Computed values

DFT (PBE) predicts that the magnesium cadmium oxide MgCd$_{7}$O$_{8}$ (Pm, No. 6) has a volume of the conventional unit cell of 265.2 Å³, a number of formula units Z of 1 and a volume per atom of 16.58 Å³.
OFR2 gives ScTiIrGa (P4mm) a cell volume V of 65.12 Å³ and a number of atoms in the cell of 4.
DFT (r2SCAN) predicts that the lead titanium tin oxide PbTi$_{2}$SnO$_{6}$ (Amm2, No. 38) has a volume of the unit cell of 268.7 Å³, a number of atoms in the cell of 20 and a volume per atom of 13.44 Å³.
SevenNet-0 (machine-learned potential) predicts that HfZrMo6N8 (Fmmm) has a cell volume V of 682.0 Å³ and a number of formula units Z of 4.
DFT (LDA) predicts that AgCu2Al (I4/mmm) has a volume of the unit cell of 104.1 Å³ and a number of atoms in the cell of 8.
HSEsol predicts that the sodium thorium phosphide Na$_{2}$ThP$_{2}$ (P-3m1, No. 164) has a cell volume (5 atoms) of 120.0 Å³.
r2SCAN+rVV10 predicts that the copper nickel sulfide Cu$_{3}$NiS$_{5}$ (Cmcm, No. 63) has a volume of the unit cell of 594.7 Å³ and a number of atoms in the cell of 36.
DFT (PBE) gives thortveitite-type Mn$_{2}$V$_{2}$O$_{7}$ a volume of the unit cell of 278.0 Å³, a number of atoms in the cell of 22 and a volume per atom of 12.64 Å³.
DFT (r2SCAN) predicts that K$_{3}$NaMgTeO$_{6}$ (C2, No. 5) has a volume of the unit cell of 326.4 Å³ and a number of atoms in the cell of 24.
DFT (PBEsol) predicts that Y$_{2}$SbTe (C2/m, No. 12) has a conventional cell volume of 227.6 Å³ and a number of atoms in the cell of 8.
PET-MAD-S 1.6 (machine-learned potential) gives the hafnium tantalum silicide HfTaSi (P4/nmm, No. 129) a unit cell volume of 105.9 Å³ and a number of atoms in the cell of 6.
DFT (r2SCAN) gives Re$_{3}$Ru intermetallic (Imm2, No. 44) a unit cell volume of 115.2 Å³ and a number of formula units Z of 2.
PET-OMAD-S (machine-learned potential) gives the silver aluminum indium telluride Ag$_{2}$AlInTe$_{4}$ (I-4, No. 82) a unit cell volume (16 atoms) of 505.2 Å³.
DFT (PBE) gives BaAuSn intermetallic (Pnma, No. 62) a volume of the unit cell (12 atoms) of 354.1 Å³.
DFT (r2SCAN) predicts that the sodium chromium niobium oxide Na$_{2}$CrNbO$_{4}$ (P6$_{3}$/mmc, No. 194) has a cell volume of 168.0 Å³ and a number of formula units Z of 2.
DFT (r2SCAN) predicts that Sr$_{2}$GeO$_{4}$ (P2$_{1}$/m, No. 11) has a unit cell volume of 220.3 Å³ and a number of atoms in the cell of 14.
DFT (r2SCAN) predicts that CeMnSbO (P4/nmm, No. 129) has a cell volume of 168.5 Å³ and a number of atoms in the cell of 8.
DFT (PBEsol) predicts that rhombohedral ordered CdS0.2Se0.2Te0.6 (R3m) has a volume of the conventional unit cell (hexagonal axes, 30 atoms) of 927.8 Å³.
HSEsol gives Pd4Cu3Sn2 (C2/m) a volume of the conventional unit cell (18 atoms) of 263.2 Å³.
MACE-MPA-0 (machine-learned potential) gives the silver aluminum indium oxide Ag$_{6}$Al$_{5}$InO$_{12}$ (P-31m, No. 162) a unit cell volume of 290.0 Å³ and a number of formula units Z of 1.
r2SCAN+rVV10 predicts that tetragonal SiS$_{2}$ (I-42d, No. 122) has a volume of the unit cell of 260.3 Å³ and a number of formula units Z of 4.
DFT (r2SCAN) gives CaY$_{4}$ON$_{4}$ (I4/mmm, No. 139) a conventional cell volume (Z = 2) of 290.6 Å³.
DFT (r2SCAN) predicts that K2OsO4 (P-62m) has a unit-cell volume of 111.7 Å³ and a number of atoms in the cell of 7.
DFT (r2SCAN) predicts that the hafnium selenide Hf$_{2}$Se$_{3}$ (P2$_{1}$/m, No. 11) has a conventional cell volume (Z = 2) of 232.4 Å³ and a volume per atom of 23.24 Å³.